DFT results

Ce-Sn compound Ce$_3$Sn (space group Pm-3m); r²SCAN; Ce magnetic moment: 1.38 μB; Sn magnetic moment: -0.11 μB
In3NpBr6 (space group P21/c); r2SCAN+U; Np magnetic moment: 3.78 μB